* Fe (I4/mmm): EAM (force field) (remark: doubtful) unit cell volume 24.48 Å³, number of atoms in the cell 2, volume per atom 12.24 Å³
* Ag2 Ga1 Si1 Sr1 (I4mm): r2SCAN+D3(BJ)-ATM unit cell volume 206.6 Å³, number of formula units Z 2
* B2 RuZr (Pm-3m): PET-OMat-S (machine-learned potential) volume of the conventional unit cell (2 atoms) 34.99 Å³
* Hf2 Ti5 Zn10 Zr3 (I4mm): PET-OMat-S (machine-learned potential) conventional cell volume 680.3 Å³, number of formula units Z 2
* Sb4 Sr1 Zn4 (I4/m): DFT-PBEsol cell volume (Z = 2) 410.7 Å³, volume per atom 22.82 Å³
* Al4 Si1 Zn1 (I4_1/amd): SevenNet-0 (machine-learned potential) unit cell volume (24 atoms) 431.6 Å³
* beta-YPS: MACE-MPA-0 (machine-learned potential) unit-cell volume (Z = 2) 296.0 Å³
* 211 MAX phase Nb2AlC: DFT-PBEsol unit cell volume (Z = 2) 114.2 Å³
* Ba3Sb2O (Pbam): r2SCAN+rVV10 unit cell volume (24 atoms) 803.5 Å³
* C6 Li1 Na5 O12 (P-1): r2SCAN+rVV10 cell volume 525.6 Å³, number of atoms in the cell 48
* F6 Ta1 Tl1 (R-3): hybrid DFT (HSE06) volume of the unit cell (hexagonal axes, Z = 3) 441.1 Å³
* Al2 Se1 Si1 (I-42d): HSE03 unit cell volume 374.8 Å³, number of atoms in the cell 16, volume per atom 23.42 Å³
* Nb2Mg (I4/mmm): HISS volume of the unit cell 114.4 Å³, number of atoms in the cell 6
* Sc3GaAl2N6 (Amm2): DFT-PBEsol volume of the conventional unit cell (Z = 2) 280.8 Å³, volume per atom 11.70 Å³
* Pb3HfNb2O9 (Cmmm): SevenNet-0 (machine-learned potential) unit cell volume 421.5 Å³, number of formula units Z 2
* LaPdAs (Cmcm): DFT-PBEsol volume of the unit cell (12 atoms) 259.9 Å³
* cubic perovskite barium zirconium oxide: hybrid DFT (HSE06) conventional cell volume 73.70 Å³, number of formula units Z 1
* CuAlSi2P4 (P-42m): DFT (r2SCAN) conventional cell volume 147.4 Å³, number of atoms in the cell 8, volume per atom 18.43 Å³
* Br5 Cl1 Pb1 Rb1 Sb1 (P1): PET-MAD-S 1.6 (machine-learned potential) volume of the conventional unit cell 360.2 Å³, number of atoms in the cell 9, volume per atom 40.02 Å³
* SnSi5C6 (P3m1): DFT (LDA) volume of the conventional unit cell 132.8 Å³, number of atoms in the cell 12
* Co3 Lu1 (R-3m): AM05 unit-cell volume (hexagonal axes) 482.4 Å³, number of formula units Z 9
* antifluorite Li2Se (Fm-3m): PET-OMAD-S (machine-learned potential) volume of the conventional unit cell (12 atoms) 210.4 Å³
* CsZn4Bi3 (P4/mmm): hybrid DFT (HSE06) conventional cell volume 243.0 Å³, number of atoms in the cell 8
* Ag3 Bi1 In1 Sn1 (R3): DFT-PBEsol unit cell volume (hexagonal axes, Z = 3) 392.5 Å³, volume per atom 21.81 Å³